{"compound": "KCoPO4·H2O", "space_group": "Pc", "method": "r2SCAN+U and HSE06", "remark": "signs depend on the cell's orientation", "piezo coefficient d31 [pC/N]": 2.6, "piezo coefficient d32 [pC/N]": -1.1, "piezo coefficient d33 [pC/N]": -1.6, "piezo coefficient d35 [pC/N]": 0.7}
{"compound": "Tl4V3F10", "space_group": "I4/mmm, tetragonal", "method": "r2SCAN+U", "electron mass m* in the basal (ab) plane [m₀]": 0.58, "electron effective mass along the c axis [m₀]": 3.4}